DFT results

Within BEEF-vdW, monoclinic Hg₃Se₂Br₂ (C2/m) is found to have a unit cell volume of 1842 Å³ and a number of atoms in the cell of 56.
Within r2SCAN, monoclinic Ga₃Cu₂Hf₂ (C2/m) is found to have a unit cell volume (Z = 2) of 220.6 Å³.
Within r2SCAN, orthorhombic TaKS₃ (Pnma) is found to have a unit cell volume (20 atoms) of 556.8 Å³.
Within HSE06, ZrO2 (Pca21) is found to have a unit cell volume (12 atoms) of 135.4 Å³ and a volume per atom of 11.29 Å³.
Within PBE, tetragonal CrMnHgF₆ (P4₂/mmc) is found to have a unit cell volume (18 atoms) of 268.7 Å³.
Within r2SCAN, tetragonal ThLa₃ (P4/mmm) is found to have a unit cell volume of 142.4 Å³ and a number of atoms in the cell of 4.
Within PBEsol, Mo2CoP (Amm2) is found to have a unit cell volume (Z = 2) of 104.3 Å³ and a volume per atom of 13.04 Å³.
Within HISS, orthorhombic Ag₂CaSiS₄ (I222) is found to have a unit cell volume of 341.3 Å³, a number of formula units Z of 2 and a volume per atom of 21.33 Å³.
rhombohedral Au₃BiBa₃F₃ (R3̄m) was studied in optB86b-vdW, where its unit cell volume (hexagonal axes) equals 1582 Å³ and its number of atoms in the cell equals 60.
Zn7Ge(SH)12Cl2F2 (P1) was studied in r2SCAN, where its unit cell volume equals 661.3 Å³ and its number of formula units Z equals 1.
Within r2SCAN, tetragonal NbSc₂N₃ (I4/mmm) is found to have a unit cell volume (12 atoms) of 132.0 Å³ and a volume per atom of 11.00 Å³.
tetragonal ZnCdS₂ (P4̄m2) was studied in r2SCAN+rVV10, where its unit cell volume equals 88.12 Å³ and its number of formula units Z equals 1.
Li4Cr2Ti3O11 (C2/m) was studied in r2SCAN, where its unit cell volume (40 atoms) equals 388.8 Å³ and its volume per atom equals 9.720 Å³.
NaLiNb2O6 (R3) was studied in MACE-MPA-0 (machine-learned potential), where its unit cell volume (hexagonal axes) equals 359.7 Å³ and its number of atoms in the cell equals 30.
chalcopyrite LiGaTe2 (I-42d) was studied in PBEsol, where its unit cell volume (16 atoms) equals 469.7 Å³ and its volume per atom equals 29.36 Å³.
BaWF8 (P212121) was studied in r2SCAN, where its unit cell volume (40 atoms) equals 580.4 Å³.
cubic GeSiO₄ (F4̄3m) was studied in PBE, where its unit cell volume equals 457.9 Å³ and its number of formula units Z equals 4.
Within PBEsol, orthorhombic NbTiO₄ (Cmmm) is found to have a unit cell volume (Z = 2) of 132.2 Å³.
Within r2SCAN, cubic Cd₃Nb (Pm3̄m) is found to have a unit cell volume of 77.88 Å³ and a number of atoms in the cell of 4.
RbTaF6 (Fm-3m) was studied in r2SCAN, where its unit cell volume equals 841.9 Å³, its number of atoms in the cell equals 32 and its volume per atom equals 26.31 Å³.
hexagonal niobium(III) nitride (P6₃mc) was studied in PBEsol, where its unit cell volume equals 51.18 Å³ and its number of formula units Z equals 2.
Within revTPSS, hexagonal Pd₅La (P6/mmm) is found to have a unit cell volume (6 atoms) of 108.3 Å³ and a volume per atom of 18.04 Å³.
Within PBE, trigonal Ga₃Co₅Ti₃ (P3m1) is found to have a unit cell volume (11 atoms) of 143.9 Å³.
Li3Hf2ZrSe6 (P-31m) was studied in HSE06, where its unit cell volume (12 atoms) equals 236.8 Å³.
tetragonal Ge₆S₃Se₂Te (P4/mmm) was studied in SevenNet-l3i5 (machine-learned potential), where its unit cell volume (12 atoms) equals 269.0 Å³.
Within LDA, rutile hafnium(IV) oxide is found to have a unit cell volume of 72.57 Å³, a number of formula units Z of 2 and a volume per atom of 12.09 Å³.
Within r2SCAN, hexagonal FeZr₅Sb₃ (P6₃/mcm) is found to have a unit cell volume of 375.7 Å³ and a number of atoms in the cell of 18.
hexagonal WTa₄N₅ (P6̄m2) was studied in SevenNet-l3i5 (machine-learned potential), where its unit cell volume equals 108.0 Å³ and its number of formula units Z equals 1.
B2 MnNi (Pm3̄m) was studied in MEAM (force field), where its unit cell volume (2 atoms) equals 23.36 Å³ and its volume per atom equals 11.68 Å³.
Within MACE-MPA-0 (machine-learned potential), RuRhO4 (P21/c) is found to have a unit cell volume (Z = 2) of 131.9 Å³ and a volume per atom of 10.99 Å³.
tetragonal Si₅C₃Ge₂ (I4̄m2) was studied in r2SCAN, where its unit cell volume (Z = 2) equals 278.6 Å³.
Mn3As (Cmcm) was studied in PBEsol (remark: not the ground state), where its unit cell volume (16 atoms) equals 195.2 Å³.